When RuTe5 in Cmmm is calculated with MACE-MPA-0 (machine-learned potential) (remark: doubtful: it relaxed to a cell whose proportions differ from the given one's by over 8%), the cell volume is 361.2 Å³, the number of atoms in the cell is 12 and the volume per atom is 30.10 Å³. When rhombohedral Al₂PAs in R3m is calculated with PBE, the unit cell volume (hexagonal axes) is 265.9 Å³ and the number of atoms in the cell is 12. We ran r2SCAN on orthorhombic Ba₂Al₂O₅ in Imma and found that its unit cell volume (Z = 4) is 489.6 Å³. We ran EAM (force field) on orthorhombic Co₃PtPdNi₇ in Pmmm and found that its unit-cell volume (12 atoms) is 139.1 Å³. When monoclinic CSi₂N₄ in P2₁/m is calculated with LDA, the cell volume V (14 atoms) is 124.3 Å³. We ran r²SCAN+rVV10 on TlHgInCl4 in C2/m and found that its unit cell volume is 1045 Å³ and its number of formula units Z is 4. When tetragonal CaCe₂S₂F₄ in I4/mmm is calculated with r2SCAN, the volume of the conventional unit cell is 302.9 Å³ and the number of formula units Z is 2. When tetragonal AlNi in P4/mmm is calculated with r2SCAN, the volume of the unit cell (Z = 1) is 23.42 Å³. When LiTcF6 in Fm-3m is calculated with rVV10, the cell volume is 464.9 Å³, the number of formula units Z is 4 and the volume per atom is 14.53 Å³. We ran r2SCAN on luzonite-type InGa₃P₄ in P-43m and found that its unit cell volume is 172.5 Å³ and its number of formula units Z is 1. When trigonal Hf₃Zr₂VN₆ in P3m1 is calculated with HISS, the unit-cell volume is 133.9 Å³, the number of formula units Z is 1 and the volume per atom is 11.16 Å³. When monoclinic TiV₅ in C2/m is calculated with r2SCAN, the unit cell volume (Z = 2) is 173.0 Å³.